Compound & Symmetry & Functional & Remark & Result \\
\hline
V$_2$Mn$_3$Ge & P6$_3$/mmc, #194 & r2SCAN & - & unit cell volume (Z = 2) 166.2 Å³ \\
Mg$_4$CuTl$_5$ & P4/m, #83 & PBEsol & - & unit cell volume (10 atoms) 231.9 Å³; volume per atom 23.19 Å³ \\
Sn3SSeTe & No. 8 & PBEsol & - & unit-cell volume (Z = 2) 322.5 Å³ \\
MgHgZn$_4$Te$_6$ & P3m1, #156 & HSE06 & - & cell volume V 369.3 Å³; number of atoms in the cell 12 \\
behoite (beryllium dihydroxide) & - & r2SCAN+rVV10 & - & volume of the unit cell 145.4 Å³; number of formula units Z 4 \\
LaCu & Pnma, #62 & PET-OMAD-S (machine-learned potential) & doubtful: it relaxed to a cell whose proportions differ from the given one's by over 8% & unit cell volume (8 atoms) 186.4 Å³ \\
HfZrTa$_2$Si$_4$ & Pm, #6 & LDA & - & unit-cell volume (8 atoms) 124.8 Å³ \\
Zr$_6$CSb & R-3, #148 & HISS & - & cell volume V (hexagonal axes) 500.2 Å³; number of atoms in the cell 24; volume per atom 20.84 Å³ \\
potassium tetracyanopalladate & P2$_1$/c, #14 & HSE06 & - & cell volume (22 atoms) 468.8 Å³ \\
KTlPdClBr$_3$ & Pm, #6 & PBEsol & - & unit cell volume 224.1 Å³; number of formula units Z 1 \\
GaB$_2$N$_3$ & Imm2, #44 & PBEsol & - & cell volume V 88.86 Å³; number of formula units Z 2 \\
HgIn & R-3m & PBE & - & cell volume (hexagonal axes, 6 atoms) 164.5 Å³; volume per atom 27.41 Å³ \\